{"formula": "C12H20N4O12P4", "sg": "P-1", "xc": "r2SCAN+rVV10", "44 component of the elastic stiffness tensor in Voigt notation [GPa]": 13.8, "55 component of the elastic stiffness tensor in Voigt notation [GPa]": 12.8, "66 component of the elastic stiffness tensor in Voigt notation [GPa]": 7.8, "14 component of the elastic stiffness tensor in Voigt notation [GPa]": -8.6, "15 component of the elastic stiffness tensor in Voigt notation [GPa]": 4.5, "16 component of the elastic stiffness tensor in Voigt notation [GPa]": 3.3}
{"formula": "orthorhombic GeS2", "sg": "Fdd2, No. 43", "xc": "r2SCAN+rVV10", "44 component of the elastic stiffness tensor in Voigt notation [GPa]": 7.7, "55 component of the elastic stiffness tensor in Voigt notation [GPa]": 20.4, "66 component of the elastic stiffness tensor in Voigt notation [GPa]": 17.8}
{"formula": "Zn2Cu4Hf3", "sg": "C2/m, No. 12", "xc": "r2SCAN", "44 component of the elastic stiffness tensor in Voigt notation [GPa]": 46.7, "55 component of the elastic stiffness tensor in Voigt notation [GPa]": 30.0, "66 component of the elastic stiffness tensor in Voigt notation [GPa]": 60.8, "15 component of the elastic stiffness tensor in Voigt notation [GPa]": -35.4, "25 component of the elastic stiffness tensor in Voigt notation [GPa]": 12.2, "35 component of the elastic stiffness tensor in Voigt notation [GPa]": -31.3}
{"formula": "NbTi", "sg": "P2_1/m, No. 11", "xc": "r2SCAN", "44 component of the elastic stiffness tensor in Voigt notation [GPa]": 28.4, "55 component of the elastic stiffness tensor in Voigt notation [GPa]": 28.7, "66 component of the elastic stiffness tensor in Voigt notation [GPa]": 22.4, "15 component of the elastic stiffness tensor in Voigt notation [GPa]": 3.6, "25 component of the elastic stiffness tensor in Voigt notation [GPa]": -3.1, "35 component of the elastic stiffness tensor in Voigt notation [GPa]": 7.5}
{"formula": "SrPtAgAl5", "sg": "Imm2", "xc": "r2SCAN", "11 component of the elastic stiffness tensor in Voigt notation [GPa]": 151, "12 component of the elastic stiffness tensor in Voigt notation [GPa]": 56.1, "13 component of the elastic stiffness tensor in Voigt notation [GPa]": 39.0, "22 component of the elastic stiffness tensor in Voigt notation [GPa]": 157, "23 component of the elastic stiffness tensor in Voigt notation [GPa]": 55.0, "33 component of the elastic stiffness tensor in Voigt notation [GPa]": 159}
{"formula": "La2Ni2Au", "sg": "Cmmm", "xc": "r2SCAN", "11 component of the elastic stiffness tensor in Voigt notation [GPa]": 107, "12 component of the elastic stiffness tensor in Voigt notation [GPa]": 65.8, "13 component of the elastic stiffness tensor in Voigt notation [GPa]": 64.0, "22 component of the elastic stiffness tensor in Voigt notation [GPa]": 122, "23 component of the elastic stiffness tensor in Voigt notation [GPa]": 55.2, "33 component of the elastic stiffness tensor in Voigt notation [GPa]": 114}
{"formula": "SrSe2", "sg": "I4/mcm, No. 140", "xc": "r2SCAN+rVV10", "11 component of the elastic stiffness tensor in Voigt notation [GPa]": 78.8, "12 component of the elastic stiffness tensor in Voigt notation [GPa]": 49.7, "13 component of the elastic stiffness tensor in Voigt notation [GPa]": 23.4, "33 component of the elastic stiffness tensor in Voigt notation [GPa]": 79.5, "44 component of the elastic stiffness tensor in Voigt notation [GPa]": 27.1, "66 component of the elastic stiffness tensor in Voigt notation [GPa]": 53.2}
{"formula": "VCrCa2O6", "sg": "P2_1/c, No. 14", "xc": "r2SCAN+U", "44 component of the elastic stiffness tensor in Voigt notation [GPa]": 121, "55 component of the elastic stiffness tensor in Voigt notation [GPa]": 110, "66 component of the elastic stiffness tensor in Voigt notation [GPa]": 110, "15 component of the elastic stiffness tensor in Voigt notation [GPa]": 1.8, "25 component of the elastic stiffness tensor in Voigt notation [GPa]": 4.5, "35 component of the elastic stiffness tensor in Voigt notation [GPa]": -8.7}
{"formula": "Ni2Hf2Mg", "sg": "P4/mbm, No. 127", "xc": "r2SCAN", "11 component of the elastic stiffness tensor in Voigt notation [GPa]": 176, "12 component of the elastic stiffness tensor in Voigt notation [GPa]": 110, "13 component of the elastic stiffness tensor in Voigt notation [GPa]": 93.4, "33 component of the elastic stiffness tensor in Voigt notation [GPa]": 193, "44 component of the elastic stiffness tensor in Voigt notation [GPa]": 54.2, "66 component of the elastic stiffness tensor in Voigt notation [GPa]": 71.9}
{"formula": "SnSrBa2S4", "sg": "Imma, No. 74", "xc": "r2SCAN+rVV10", "11 component of the elastic stiffness tensor in Voigt notation [GPa]": 87.6, "12 component of the elastic stiffness tensor in Voigt notation [GPa]": 48.8, "13 component of the elastic stiffness tensor in Voigt notation [GPa]": 18.4, "22 component of the elastic stiffness tensor in Voigt notation [GPa]": 86.4, "23 component of the elastic stiffness tensor in Voigt notation [GPa]": 18.9, "33 component of the elastic stiffness tensor in Voigt notation [GPa]": 118}
{"formula": "C26H32N2NiO2S4", "sg": "P-1, No. 2", "xc": "r2SCAN+rVV10", "24 component of the elastic stiffness tensor in Voigt notation [GPa]": 5.3, "25 component of the elastic stiffness tensor in Voigt notation [GPa]": -4.1, "26 component of the elastic stiffness tensor in Voigt notation [GPa]": -5.9, "34 component of the elastic stiffness tensor in Voigt notation [GPa]": 3.6, "35 component of the elastic stiffness tensor in Voigt notation [GPa]": -2.0, "36 component of the elastic stiffness tensor in Voigt notation [GPa]": -2.6}
{"formula": "double perovskite RuYSr2O6", "xc": "r2SCAN", "44 component of the elastic stiffness tensor in Voigt notation [GPa]": 69.4, "55 component of the elastic stiffness tensor in Voigt notation [GPa]": 62.0, "66 component of the elastic stiffness tensor in Voigt notation [GPa]": 92.6, "15 component of the elastic stiffness tensor in Voigt notation [GPa]": -3.1, "25 component of the elastic stiffness tensor in Voigt notation [GPa]": 2.7, "35 component of the elastic stiffness tensor in Voigt notation [GPa]": -1.9}
{"formula": "Nb2Si2O8(SO4)", "sg": "Cc", "xc": "r2SCAN", "11 component of the elastic stiffness tensor in Voigt notation [GPa]": 190, "12 component of the elastic stiffness tensor in Voigt notation [GPa]": 89.3, "13 component of the elastic stiffness tensor in Voigt notation [GPa]": 60.9, "22 component of the elastic stiffness tensor in Voigt notation [GPa]": 184, "23 component of the elastic stiffness tensor in Voigt notation [GPa]": 58.4, "33 component of the elastic stiffness tensor in Voigt notation [GPa]": 57.9}
{"formula": "Bi2CdS4", "sg": "C2/m", "xc": "r2SCAN+rVV10", "44 component of the elastic stiffness tensor in Voigt notation [GPa]": 6.1, "55 component of the elastic stiffness tensor in Voigt notation [GPa]": 22.7, "66 component of the elastic stiffness tensor in Voigt notation [GPa]": 31.9, "15 component of the elastic stiffness tensor in Voigt notation [GPa]": -5.0, "25 component of the elastic stiffness tensor in Voigt notation [GPa]": 0.1, "35 component of the elastic stiffness tensor in Voigt notation [GPa]": -2.5}
{"formula": "C16H10S2", "sg": "P-1", "xc": "r2SCAN+rVV10", "24 component of the elastic stiffness tensor in Voigt notation [GPa]": -1.0, "25 component of the elastic stiffness tensor in Voigt notation [GPa]": -1.2, "26 component of the elastic stiffness tensor in Voigt notation [GPa]": 0.2, "34 component of the elastic stiffness tensor in Voigt notation [GPa]": 2.4, "35 component of the elastic stiffness tensor in Voigt notation [GPa]": -0.1, "36 component of the elastic stiffness tensor in Voigt notation [GPa]": -1.5}
{"formula": "Co2Y5O12", "sg": "P1, No. 1", "xc": "r2SCAN+U", "44 component of the elastic stiffness tensor in Voigt notation [GPa]": 78.4, "55 component of the elastic stiffness tensor in Voigt notation [GPa]": 64.1, "66 component of the elastic stiffness tensor in Voigt notation [GPa]": 78.5, "14 component of the elastic stiffness tensor in Voigt notation [GPa]": 3.2, "15 component of the elastic stiffness tensor in Voigt notation [GPa]": 0.3, "16 component of the elastic stiffness tensor in Voigt notation [GPa]": -0.1}